* Be2SnGeAs4 (I-4): r²SCAN strongest infrared line 497 cm-1, strongest infrared line's intensity 525 km/mol, total infrared intensity 1553 km/mol, highest polar longitudinal frequency 546 cm-1
* orthorhombic CsNaTiO₃ (Cmcm), aluminum replacing titanium: r2SCAN with HSE06 band edges unpaired electrons (charge +1) 0.00, unpaired electrons (charge 0) 1, unpaired electrons (charge -1) 0.00
* rhombohedral KYHf₃CN₄ (R3m), temperature: 300: HSE lattice thermal conductivity along c at 300 K by the Boltzmann equation in HSE06 3.48 W/(m K)
* monoclinic Cu₂Cl₃ (Cc): r2SCAN+U other spins edge below the valence band top 0.37 eV, other spins edge above the conduction band bottom 3.45 eV
* cubic VCr₄Al (F4̄3m): r²SCAN permittivity at 633 nm (ε1) -1.2, permittivity at 633 nm (ε2) 41
* tetragonal Ba₅O₄ (I4/m), (100) facet, film thickness 8.7 Å: AM05 density of states within about 0.2 eV of the Fermi level 0.247 states/eV per atom
* monoclinic Cs₃Hf₂P₅S₁₈ (Cc): r2SCAN+SOC valence spin splitting 0.00 meV, conduction spin splitting 0.00 meV
* cubic InGa₃Sb₄ (P4̄3m): r2SCAN+rVV10 mean electron mass 0.03 m_e
* orthorhombic Hf₃Zr₂TiPd₆ (Cmm2): HSE density of states within about 0.4 eV of the Fermi level 0.634 states/eV per atom
* monoclinic Mg₆Ag₃Ga (P2₁/m): r²SCAN energy of formation -0.15 eV/atom
* tetragonal Cu₂HgO₄ (I4₁/a): r²SCAN energy above hull 0.0 meV/atom, cohesive energy 3.36 eV/atom, density 8.38 g/cm³, formation energy with spin-orbit coupling -0.558 eV/atom
* orthorhombic Sc₆Zn₅Sn (Cmmm): GGA-PBEsol elastic Debye temperature 349.6 K